formula  symmetry  case  functional  remark  result
rhombohedral NaLi2IrCl6 (sodium lithium iridium chloride)  R3  -  r²SCAN  -  occupation n_5d per Ir atom 7.4; VBM-referenced center of mass of the occupied Ir 5d partial DOS -2.11 eV; occupation n_3p per Cl atom 5.5; VBM-referenced center of mass of the occupied Cl 3p partial DOS -3.07 eV
LaFe<sub>2</sub>GeN  Cmcm, No. 63  -  r²SCAN  -  occupation n_5d per La atom 1.9; normalized first moment of the occupied La 5d projected density of states about E<sub>F</sub> -3.10 eV; occupation n_4f per La atom 0.2; normalized first moment of the occupied La 4f projected density of states about E<sub>F</sub> -2.23 eV; occupation n_3d per Fe atom 6.5; normalized first moment of the occupied Fe 3d projected density of states about E<sub>F</sub> -3.05 eV
BaSr<sub>2</sub>FeO<sub>5</sub>  Immm, No. 71  -  r²SCAN  -  energy above the convex hull 45 meV per atom; E<sub>coh</sub> 5.27 eV/atom; mass density 5.58 g/cc
Ba<sub>6</sub>Mn<sub>5</sub>O<sub>15</sub>  R32, No. 155  -  r2SCAN+U  -  elastic modulus c<sub>11</sub> 168 GPa; elastic modulus c<sub>12</sub> 75.3 GPa; elastic modulus c<sub>13</sub> 50.2 GPa; elastic modulus c<sub>33</sub> 258 GPa; elastic modulus c<sub>44</sub> 39.0 GPa; elastic modulus c<sub>14</sub> -1.0 GPa
C<sub>15</sub>H<sub>14</sub>O<sub>2</sub>  P-1, No. 2  -  r2SCAN+rVV10  -  hole mass m<sub>h</sub> at 2° off the b-axis 2.7 m₀; m<sub>h</sub>* (4° from c) 22 m₀
NbRhSn  F-43m, No. 216  -  r2SCANh  -  ΔH<sub>f</sub> -0.67 eV/atom
Ba3SSe2  P-3m1  +2% biaxial strain in the (11-20) plane  MACE-MPA-0 (machine-learned potential)  -  energy difference ΔE with respect to the unstrained lattice 6.907 meV per atom; mean biaxial stress (tension positive) 1.491 GPa
pyrite-type GeN<sub>2</sub>  -  -  DFT-LDA  -  calculated smallest direct gap 2.976 eV
Fd-3m MgAl2O4(100) on Fm-3m ThO2(110), fit 2  -  -  r2SCAN+rVV10  -  minimum interfacial distance 1.77 angstrom
HfNb<sub>3</sub>Ga<sub>2</sub>C<sub>2</sub>  P3m1, No. 156  -  r²SCAN  -  small-sphere absorption in water over the 400–700 nm range 12 μm²/μm³; small-sphere absorption in water over the 700–1350 nm range 5.2 μm²/μm³
TlHfTe2  P-3m1  (0001) surface  r²SCAN  -  surface formation energy 0.22 J m-2
SrMg<sub>2</sub> Laves phase  -  (10-11) surface plane, top layer Sr, then Sr and Mg  r²SCAN  -  work function Φ 2.67 eV
Co<sub>65</sub>Si<sub>15</sub>B<sub>20</sub> metallic glass (at.%)  -  -  r²SCAN  a learned potential made the glass; this method failed its lab check  vibrational contribution to the thermal conductivity at 300 K 0.89 W/mK
BaCuSeF  P4/nmm, No. 129  -  HSEsol  -  ΔH<sub>f</sub> -2.26 eV/atom
Au<sub>5</sub>As  Amm2, No. 38  -  r²SCAN  -  Au 5d PDOS at E<sub>F</sub> (states/eV/Au atom) 0.076; As 4s PDOS at E<sub>F</sub> (states/eV/As atom) 0.022; As 4p PDOS at E<sub>F</sub> (states/eV/As atom) 0.42
PrCo3P2  Pmmn  -  r²SCAN  -  ΔH<sub>f</sub> -0.77 eV/atom
Bi<sub>2</sub>Sb<sub>2</sub>TeSe<sub>5</sub>  -  2D slab  r²SCAN  -  mixing energy relative to isostructural BiSbTe<sub>3</sub> and BiSbSe<sub>3</sub> sheets 24.29 meV per atom
A15 V3Ga  Pm-3n  spins ferromagnetic  r²SCAN  doubtful: it includes the strain energy of another functional's geometry  ΔH<sub>f</sub> -0.23 eV/atom
monoclinic LiCuV4O12 (lithium copper vanadium oxide)  C2  -  r²SCAN  -  occupation n_3d per Cu atom 8.8; VBM-referenced center of mass of the occupied Cu 3d partial DOS -3.60 eV; occupation n_3d per V atom 2.9; VBM-referenced center of mass of the occupied V 3d partial DOS -3.23 eV; occupation n_2p per O atom 4.8; VBM-referenced center of mass of the occupied O 2p partial DOS -2.28 eV
MgCrSiO<sub>5</sub>  C2/c, No. 15  -  r2SCAN+U  -  magnetization M 0.00 μB per atom
chalcopyrite-type ZnSiP<sub>2</sub>  -  Al on the Si site, in the growth limit that most favours this defect  r2SCAN with HSE06 band edges  -  formation energy (charge 0, Fermi level at VBM) 1.08 eV; formation energy (charge -1, Fermi level at VBM) 1.12 eV
Nb<sub>2</sub>Rh<sub>9</sub>Cu  P4/mmm, No. 123  -  r²SCAN  -  occupation n_4d per Nb atom 4.0; normalized first moment of the occupied Nb 4d projected density of states about E<sub>F</sub> -3.23 eV; occupation n_4d per Rh atom 8.2; normalized first moment of the occupied Rh 4d projected density of states about E<sub>F</sub> -2.90 eV; occupation n_3d per Cu atom 9.7; normalized first moment of the occupied Cu 3d projected density of states about E<sub>F</sub> -2.57 eV
Ga<sub>4</sub>TiO<sub>8</sub>  C2/m, No. 12  vacancy on the Ga sublattice, Wyckoff 4i, at 0.46 0 0.29 in direct coordinates  r2SCAN with HSE06 band edges  -  0–0 transition energy for electron capture starting from charge state -2 2.75 eV; reorganization energy for electron capture by the q = -2 defect 1.27 eV; average phonon energy for electron capture in charge state -2 56 meV; lower limit of the Huang-Rhys parameter for electron capture at q = -2 22.5; classical ΔE<sub>b</sub> for nonradiative electron capture at charge -2 0.43 eV; emission peak energy for radiative electron capture in charge state -2 1.48 eV
Sr<sub>5</sub>PbGaN<sub>3</sub>  Pnma, No. 62  -  r2SCAN+rVV10  -  mass density 5.40 g/cc; decomposition energy ΔE<sub>d</sub> (compound minus competing phases) 81 meV per atom; E<sub>coh</sub> 3.76 eV/atom